Simulation summary

## CsCl-type LiAg
MACE-MPA-0 (machine-learned potential) results
unit cell volume (2 atoms): 32.18 Å³
volume per atom: 16.09 Å³

## Chevrel-phase Mo3S4
BEEF-vdW results
unit cell volume (hexagonal axes, 42 atoms): 821.4 Å³
volume per atom: 19.56 Å³

## 9R-ZnS
TM results
remark: doubtful: the cell isn't fully relaxed
cell volume V (hexagonal axes, Z = 9): 348.8 Å³

## ScTaO4 (#4)
r2SCAN results
unit-cell volume (Z = 2): 131.4 Å³

## Fe4Sb3 (#12)
r2SCAN results
unit cell volume: 497.8 Å³
number of formula units Z: 4

## Pb3Se2Te (#15)
PET-OMAD-S (machine-learned potential) results
volume of the unit cell (Z = 4): 721.9 Å³
volume per atom: 30.08 Å³

## Re2FeGe (#119)
r2SCAN results
volume of the conventional unit cell: 110.4 Å³
number of formula units Z: 2

## Ba2SrPbHf4O12 (#139)
PET-OMat-S (machine-learned potential) results
volume of the conventional unit cell: 581.6 Å³
number of atoms in the cell: 40

## MnCo2Al4 (#166)
MACE-MPA-0 (machine-learned potential) results
remark: not the ground state
conventional cell volume (hexagonal axes): 280.5 Å³
number of formula units Z: 3

## Na2Li2SeTe (#99)
SevenNet-0 (machine-learned potential) results
conventional cell volume: 136.7 Å³
number of atoms in the cell: 6
volume per atom: 22.78 Å³

## SrCaMoO5 (#2)
r2SCAN results
unit-cell volume: 1123 Å³
number of atoms in the cell: 80

## La3P2S (Immm)
r²SCAN+rVV10 results
cell volume: 322.1 Å³
number of formula units Z: 2

## Ag2HgSeI2 (Cmc21)
PBEsol results
conventional cell volume (Z = 4): 755.6 Å³
volume per atom: 31.48 Å³

## PbZrF6 (Cmme)
r²SCAN+rVV10 results
volume of the conventional unit cell: 442.6 Å³
number of atoms in the cell: 32

## Cu2Sb (P4/nmm)
r²SCAN+SOC results
conventional cell volume (Z = 2): 96.94 Å³

## Na2IrBr5 (#123)
r2SCAN results
volume of the conventional unit cell (Z = 1): 252.4 Å³
volume per atom: 31.55 Å³

## Ti4NbWN6 (Cm)
r2SCAN results
unit-cell volume (Z = 2): 235.7 Å³
volume per atom: 9.820 Å³

## Mg4CdSe5 (#82)
HSEsol results
unit cell volume: 525.0 Å³
number of formula units Z: 2

## TiHf2NbSi4 (#47)
r2SCAN results
unit-cell volume: 129.9 Å³
number of formula units Z: 1

## Cu3Al5 (#42)
EAM (force field) results
unit-cell volume: 481.9 Å³
number of formula units Z: 4

## Mn3NbFe2 (#123)
HISS results
cell volume (6 atoms): 99.75 Å³

## Ge4SSe3 (Pmmm)
SCAN results
cell volume V (8 atoms): 172.1 Å³

## Li2SnGeTe4 (#42)
PET-OMat-S (machine-learned potential) results
volume of the unit cell: 1026 Å³
number of formula units Z: 4

## WSSe (P-3m1)
optB88-vdW results
cell volume V (Z = 2): 119.7 Å³

## NbRu3O8 (#12)
PBEsol results
conventional cell volume: 255.7 Å³
number of atoms in the cell: 24

## InGaAl2O6 (#146)
PBEsol results
unit cell volume (hexagonal axes): 294.7 Å³
number of formula units Z: 3

## Cs2AgTaSe4 (#70)
PBEsol results
cell volume V (64 atoms): 2186 Å³

## BaPbFeBiO6 (#216)
MACE-MPA-0 (machine-learned potential) results
cell volume: 576.3 Å³
number of atoms in the cell: 40

## cubic CaTiO3
PBE results
unit cell volume: 58.78 Å³
number of atoms in the cell: 5

## ZrCuAl (#187)
PET-MAD-S 1.6 (machine-learned potential) results
unit cell volume (6 atoms): 101.5 Å³

## Na2InScSe4 (I-4)
N12-SX results
remark: doubtful: it relaxed to a cell whose proportions differ from the given one's by over 8%
unit cell volume (Z = 2): 489.5 Å³

## S4N2 (P42nm)
r²SCAN+rVV10 results
unit cell volume (Z = 4): 465.6 Å³